{"formula": "Ti₅NbIr₆", "sg": "Immm", "xc": "r2SCAN", "Vzz(Nb) [×10²¹ V/m²]": 3.57, "magnitude of the Nb quadrupole coupling constant [MHz]": 27.6, "maximum niobium nuclear quadrupole resonance (NQR) frequency [MHz]": 4.58}
{"formula": "Sc8ZnGa2", "sg": "C2/m", "xc": "r2SCAN", "second-order elastic constant C11 [GPa]": 93.1, "second-order elastic constant C12 [GPa]": 47.9, "second-order elastic constant C13 [GPa]": 43.8, "second-order elastic constant C22 [GPa]": 120, "second-order elastic constant C23 [GPa]": 52.4, "second-order elastic constant C33 [GPa]": 98.1}
{"formula": "Os₂Sb₂TeS", "sg": "P1̄", "case": "-2.4% uniaxial strain along [010]", "xc": "HSE06", "theoretical E_gap [eV]": 1.31}
{"formula": "Ca₂Ir₂Sb", "sg": "C2/c", "xc": "r2SCAN", "second-order elastic constant C46 [GPa]": 3.5}
{"formula": "CsLaCdS3", "sg": "Cmcm", "xc": "r²SCAN+rVV10", "distance between the nearest cadmium and sulfur atoms [angstrom]": 2.49, "distance between the nearest lanthanum and sulfur atoms [angstrom]": 2.90, "distance between the nearest cesium and sulfur atoms [angstrom]": 3.52}
{"formula": "Ti3Mn2Rh", "sg": "P4/mmm", "xc": "r2SCAN", "magnetic ordering (Curie) temperature [K]": 460, "mean-field ordering temperature [K]": 574, "Weiss temperature θW [K]": 574}
{"formula": "YTaFe₂", "sg": "P4/mmm", "xc": "r2SCAN", "imaginary dielectric function ε2 (interband only) at 3 eV": 15, "imaginary dielectric function ε2 (interband only) at 5 eV": 10}
{"formula": "Ba₃NiSn₂O₉", "sg": "P3̄m1", "case": "at 300 K", "xc": "r²SCAN+U", "Λ_median of heat-carrying phonons [nm]": 26, "median group speed of heat-conducting phonon modes [km s⁻¹]": 3.0, "median relaxation time of heat-carrying phonons [ps]": 7.5}